Computed values

| Compound | Space group | Method | Remark | Pugh's ductility index (B/G) | Longitudinal wave velocity [km/s] | Shear wave velocity [km/s] | vm [km/s] | Debye temperature (ΘD) [K] | Minimum lattice contribution to the thermal conductivity [W/(m·K)] |
|---|---|---|---|---|---|---|---|---|---|
| IrBa3 | P63/mcm | r²SCAN+rVV10 | metallic, and in good metals electrons carry most of the heat | 1.80 | 1.79 | 1.01 | 1.12 | 91 | 0.16 |
| IrNiY2 | P21/m | r²SCAN | metallic, and in good metals electrons carry most of the heat | 2.73 | 4.06 | 2.02 | 2.26 | 245 | 0.59 |
| CoZn6 | Fm-3m | r²SCAN | metallic, and in good metals electrons carry most of the heat | 2.52 | 4.59 | 2.34 | 2.62 | 322 | 0.88 |
| Y3CS2 | C2/m | r²SCAN | metallic, and in good metals electrons carry most of the heat | 1.42 | 6.50 | 3.92 | 4.33 | 478 | 1.1 |
| Sc3Ru2Pt | P-3m1 | r²SCAN | metallic, and in good metals electrons carry most of the heat | 2.16 | 5.35 | 2.86 | 3.20 | 373 | 0.95 |
| Mo5V2Ti | I4/mmm | r²SCAN | metallic, and in good metals electrons carry most of the heat | 3.44 | 6.10 | 2.79 | 3.15 | 381 | 1.1 |
| GaNi3Ta2 | P63/mmc | r²SCAN | metallic, and in good metals electrons carry most of the heat | 2.31 | 5.22 | 2.73 | 3.06 | 385 | 1.1 |
| RhMg6Sb2 | P-62m | r²SCAN | metallic, and in good metals electrons carry most of the heat | 2.63 | 4.42 | 2.22 | 2.49 | 266 | 0.63 |
| Al6Cu6Mg | Immm | r²SCAN | metallic, and in good metals electrons carry most of the heat | 1.99 | 6.20 | 3.40 | 3.79 | 470 | 1.3 |
| Zn3CuSr2Ge4 | P-4m2 | r²SCAN | metallic, and in good metals electrons carry most of the heat | 2.12 | 4.27 | 2.30 | 2.57 | 283 | 0.68 |
| Mn3Ca3N5 | P-1 | r²SCAN | - | 2.16 | 6.46 | 3.46 | 3.86 | 484 | 1.3 |
| Sr4Ca4Mg | I4/mmm | r²SCAN | metallic, and in good metals electrons carry most of the heat | 2.87 | 3.21 | 1.56 | 1.76 | 146 | 0.28 |